Simulation summary

Task: estimate the PBEsol result for IrSbTe (space group P213).
Answer: average volume per atom 22 A^3/atom

Task: estimate the r2SCAN+U result for ZnCo(HPO3)2·5H2O (space group P-1, No. 2).
Answer: elastic constant C45 1.0 GPa, elastic constant C46 0.1 GPa and elastic constant C56 1.6 GPa

Q: What does r2SCAN+U give for Cd1 O14 P4 V2 (space group P-1, No. 2) (temperature: 300 K)?
A: The median heat-carrier MFP is 3.5 nm, the median phonon group velocity (heat-carrying modes) is 2.4 km/s and the median lifetime of the phonons responsible for heat conduction is 1.5 ps.

Q: What does r2SCAN give for C15 ZrCo2 (space group Fd-3m, No. 227)?
A: The imaginary part of the dielectric constant due to interband transitions at 0.5 eV is 53, the imaginary part of the dielectric constant due to interband transitions at 0.75 eV is 56, the imaginary part of the dielectric constant due to interband transitions at 1 eV is 51, the imaginary part of the dielectric constant due to interband transitions at 1.25 eV is 48, the imaginary part of the dielectric constant due to interband transitions at 1.5 eV is 37 and the imaginary part of the dielectric constant due to interband transitions at 2 eV is 30.

Task: estimate the r2SCAN result for TaRh2 (space group C2/m).
Answer: spectral position of the reflectivity minimum 650 nm and dip reflectance 55 %

Task: estimate the r2SCAN result for Os 4f in K4 O6 Os1 (space group R-3c, No. 167) (reference: osmium, in space group 194).
Answer: binding energy EB (E_VBM = 0) 54.07 eV, core-level shift (CLS) 3.37 eV, initial-state contribution to the core-level shift 1.87 eV and screening contribution to ΔEB 1.50 eV

Task: estimate the r2SCAN+rVV10 result for C10H13Br2N (space group Fdd2, No. 43).
Answer: zz component of the N electric-field-gradient tensor in its principal axis system -11.7 ×10²¹ V/m², N-site field-gradient asymmetry parameter 0.02, modulus of the nitrogen nuclear quadrupole coupling e²Qq/h 5.78 MHz, highest NQR transition frequency for N 4.36 MHz, zz component of the Br electric-field-gradient tensor in its principal axis system 70.1 ×10²¹ V/m² and Br-site field-gradient asymmetry parameter 0.01

Task: estimate the r2SCAN+rVV10 result for the Mössbauer hyperfine parameters of 189Os in Cl2 Cs2 F4 Os1 (space group Fmmm, No. 69).
Answer: Os IS (vs. 189Ir source) 1.13 mm/s

Task: estimate the r2SCAN result for Pd1 Pt1 Zr2 (space group Pmn21, No. 31).
Answer: minimum Zr–Pd interatomic distance 2.75 angstrom and minimum Zr–Pt interatomic distance 2.79 angstrom

Q: What does Stillinger-Weber (force field) give for Cd7 Se1 Te7 Zn1 (space group R3m, No. 160) ((0001) biaxial strain, ε = -2%)?
A: The average volume per atom is 32 A^3/atom.

Task: estimate the r2SCAN+rVV10 result for the (001) face of Ac1 Bi1 O1 S1 Te1 (space group P4/nmm, No. 129).
Answer: specific surface energy 0.2 J m-2

Task: estimate the r2SCAN result for HfTa5C6 (space group C2/m).
Answer: zz component of the Hf electric-field-gradient tensor in its principal axis system -1.34 ×10²¹ V/m², Hf-site field-gradient asymmetry parameter 0.26, modulus of the hafnium nuclear quadrupole coupling e²Qq/h 109 MHz and highest NQR transition frequency for Hf 23.3 MHz

Task: estimate the r2SCAN shifted to the HSE06 gap result for B4 Ca1 Se7 (space group Pmn21, No. 31).
Answer: threshold energy for direct absorption of 1 per micrometer 3.49 eV, calculated absorption threshold measured from the band-gap energy 0.32 eV, threshold energy for direct absorption of 10 per micrometer 3.87 eV, α at 589 nm (direct transitions only) 0.00 per μm and η_max of an ideal 0.5 μm thick solar cell (direct transitions only) 1.6 %

Q: What does r2SCAN+rVV10 give for Cs1 H6 Li2 N3 (space group Cmcm, No. 63)?
A: The density is 2.55 g/cm^3.

Q: What does r2SCAN give for Ba2 In1 Zn7 (space group P-4m2, No. 115)?
A: The Fermi-level DOS projected onto Ba 5d orbitals (per eV per Ba atom) is 1.33, the Fermi-level DOS projected onto Zn 3d orbitals (per eV per Zn atom) is 0.008, the Fermi-level DOS projected onto In 5s orbitals (per eV per In atom) is 0.056 and the Fermi-level DOS projected onto In 5p orbitals (per eV per In atom) is 0.79.

Task: estimate the PBEsol+DMFT at 600 K with a fixed double counting result for Cr2 Ge2 Ti1 Zr1 (space group P-62m, No. 189) (double counting: fixed, bands: pbesol, kelvin: 600).
Answer: magnetic-ion contribution to the states at the poorer edge of the DMFT gap (0 if there is no gap or a wide band sets it) 0.00 %

Q: What does r2SCAN give for P2 Pd8 S1 (space group C2/m, No. 12)?
A: The Pd 4d electron count per atom (filled states) is 9.2, the occupied Pd 4d band center relative to the Fermi level is -3.16 eV, the P 3p electron count per atom (filled states) is 3.4, the occupied P 3p band center relative to the Fermi level is -5.61 eV, the S 3p electron count per atom (filled states) is 4.4 and the occupied S 3p band center relative to the Fermi level is -5.33 eV.

Q: What does r2SCAN give for IrAgB (space group Fdd2)?
A: The enthalpy of formation is -0.1 eV per atom.

Q: What does r2SCAN give for Mn4 Mo1 Ta1 (space group F-43m, No. 216)?
A: The mean Bader charge on tantalum atoms is 0.75 e, the mean Bader charge on molybdenum atoms is -0.07 e and the mean Bader charge on manganese atoms is -0.17 e.

Q: What does MACE-MPA-0 (machine-learned potential) give for MgSc2SiO6 (space group R-3)?
A: The average volume per atom is 10 A^3/atom.

Q: What does r2SCAN give for BaLaIrO6 (space group P312)?
A: The density of states at the Fermi level is 0.59 per eV per atom.

Task: estimate the r2SCAN+rVV10 result for Li1 Nb1 S4 Tl2 (space group Fddd, No. 70).
Answer: electron effective mass m* 1.30 mₑ

Task: estimate the r2SCAN result for Fe1 Ge4 Mn3 Y2 (space group P-4m2, No. 115).
Answer: mean Bader charge on yttrium atoms 1.69 e, mean Bader charge on manganese atoms 0.40 e, mean Bader charge on iron atoms 0.08 e and mean Bader charge on germanium atoms -1.17 e

Q: What does r2SCAN with spin–orbit coupling give for n-type carriers in germanium monoxide (GeO) (space group Pbcm, No. 57)?
A: The thermoelectric power at 600 K and a carrier density of 1e+18 cm⁻³ is -624 μV K⁻¹, the thermoelectric power at 600 K and a carrier density of 1e+19 cm⁻³ is -426 μV K⁻¹, the thermoelectric power at 600 K and a carrier density of 1e+20 cm⁻³ is -235 μV K⁻¹ and the thermoelectric power at 600 K and a carrier density of 1e+21 cm⁻³ is -89 μV K⁻¹.

Q: What does r2SCAN+U give for Ba3 Hf2 Mo1 O9 (space group C2/m, No. 12)?
A: The electron effective mass m* is 0.85 mₑ.

Task: estimate the r2SCAN result for Ba3In2 (space group C2/c).
Answer: ε1 at 633 nm -0.30 and imaginary dielectric function ε2(633 nm) 11

Q: What does r2SCAN give for the (111) face of ditantalum silicide (Ta2Si) (space group I4/mcm, No. 140)?
A: The work function φ is 4.1 eV.

Task: estimate the r2SCAN result for wurtzite SiGe (space group P63mc, No. 186).
Answer: max. Γ phonon freq. (computed cell) 412.2 cm⁻¹ and mixing energy relative to Si and Ge in the P63/mmc structure 12.82 meV per atom

Q: What does r2SCAN+rVV10 give for S3 Se1 Ta1 Tl3 (space group R3m, No. 160)?
A: The bulk/shear modulus ratio is 3.09, the longitudinal speed of sound is 2.35 km/s, the sound velocity vT (shear mode) is 1.12 km/s, the average sound speed v_avg is 1.26 km/s, the θD is 122 K and the κ_min is 0.27 W/m-K.

Q: What does r2SCAN give for Cr1 Fe4 Pd1 (space group F-43m, No. 216)?
A: The R at λ = 450 nm is 60 %, the R at λ = 550 nm is 54 %, the R at λ = 633 nm is 57 % and the R at λ = 650 nm is 58 %.

Task: estimate the PBEsol result for C3 Mo1 Nb1 V2 (space group R3m, No. 160) (remark: without LO-TO splitting).
Answer: highest-frequency Γ mode without LO–TO splitting 707 cm⁻¹

Task: estimate the r2SCAN+D4 result for GeAs2Te4 (space group R-3m).
Answer: net spin moment 0.0 μB/atom